Computed values

r2SCAN+U run on Cu2NiMn3O8 in R-3m finished: magnetic moment on the copper atom = -0.37 Bohr magnetons, magnetic moment on the nickel atom = -1.66 Bohr magnetons, magnetic moment on the manganese atom = 3.00 Bohr magnetons
HSE06+SOC run on Mg3Zr2TiN6 in C2/m, electrons finished: Seebeck coefficient at 300 K and a carrier concentration of 1e+18 cm⁻³ = -490 uV/K, Seebeck coefficient at 300 K and a carrier concentration of 1e+19 cm⁻³ = -298 uV/K, Seebeck coefficient at 300 K and a carrier concentration of 1e+20 cm⁻³ = -131 uV/K, Seebeck coefficient at 300 K and a carrier concentration of 1e+21 cm⁻³ = -37 uV/K
DFT (r2SCAN) run on Sc2TiSi in P42/n finished: mean atomic volume = 20 Å3/atom
DFT (r2SCAN) run on TlIn2AlF6 in P-1 finished: electron effective mass m* = 0.52 m_0
r2SCAN+rVV10 run on Bi2O3(010) (P2_1/c) covered by YSi(111) (Cmcm) (remark: this method failed a lab check: work of separation) finished: work of separation W_sep = 1.07 J m-2
hybrid DFT (HSE06) run on PbCePuO2 in I4mm finished: computed band gap = 0.0 eV
r2SCAN+U run on Rb3Cu2NiCl9 in P-3m1 finished: average net Bader charge per Rb atom = 0.87 e, average net Bader charge per Cu atom = 0.95 e, average net Bader charge per Ni atom = 1.18 e, average net Bader charge per Cl atom = -0.63 e
hybrid DFT (HSE06) run on KBiHf2O6 in R3 finished: computed band gap = 4.9 eV
HSE06 with spin-orbit coupling where it matters, at 300 K run on Zn4BeS5 in I-4m2 finished: electron density-of-states effective mass (HSE06) = 0.24 m_0
r2SCANh run on Ag2BeSnTe4 in I-42m finished: mean atomic volume = 30 Å3/atom
hybrid DFT (HSE06) run on (110) Al2GeTe surface in I-42d, Al-terminated, with GeTe beneath, from the bulk band edges finished: surface electron affinity (EA) = 3.6 eV
DFT (r2SCAN) run on SrCaZnGa in Amm2 finished: imaginary part of the interband dielectric function at 3 eV = 5.8, imaginary part of the interband dielectric function at 5 eV = 4.5
DFT (r2SCAN) run on Li2CdZrF8 in I-4, at 300 K finished: heat-carrier mean free path (median) = 24 nm, median phonon group velocity (heat-carrying modes) = 2.5 km/s, median lifetime of heat-carrying phonons = 8.6 ps
DFT (r2SCAN) run on Pt4Au5 in I4/mmm finished: elastic tensor component C11 = 249 GPa, elastic tensor component C12 = 162 GPa, elastic tensor component C13 = 184 GPa, elastic tensor component C33 = 226 GPa, elastic tensor component C44 = 54.7 GPa, elastic tensor component C66 = 14.2 GPa
DD-r2SCANH run on cubic perovskite SrSiO3 finished: computed band gap = 6.3 eV
HSE06+BSE run on KCuCl2 in I-42d, +0.75% biaxial strain parallel to (001) finished: exciton binding energy (lowest direct state) = 0.700 eV, spectral position of the lowest-energy bright exciton = 2.319 eV